DFT results

Within r2SCAN, Hf5Rh6Pd [Immm] is found to have a Fermi-level density of states of 0.45 per eV per atom.
Sr2LaAu3 [Cmmm] was studied in r2SCAN, where its Fermi-level density of states equals 0.69 per eV per atom.
La2ScZrSb4 [P2/m] was studied in r²SCAN+rVV10, where its Fermi-level density of states equals 0.31 per eV per atom.
Within r2SCAN, TiVW2 [F-43m] is found to have a Fermi-level density of states of 0.75 per eV per atom.
ZrIrZn [Cmcm] was studied in r2SCAN, where its Fermi-level density of states equals 0.37 per eV per atom.
Within r2SCAN, Cu4AlSi [Cmcm] is found to have a Fermi-level density of states of 0.27 per eV per atom.
Within r2SCAN, LaY4Cu5 [P4/mmm] is found to have a Fermi-level density of states of 0.61 per eV per atom.
ScCoBN [P4/nmm] was studied in r2SCAN, where its Fermi-level density of states equals 0.25 per eV per atom.
BaCa2LaIr [P4/mmm] was studied in r2SCAN, where its Fermi-level density of states equals 0.81 per eV per atom.
Within r2SCAN, La3ZnIn2 [P4/mmm] is found to have a Fermi-level density of states of 0.70 per eV per atom.
Within r2SCAN, TaCu2Au3 [P4/mmm] is found to have a Fermi-level density of states of 0.49 per eV per atom.
CeRuSi [P4/nmm] was studied in r2SCAN, where its Fermi-level density of states equals 1.00 per eV per atom.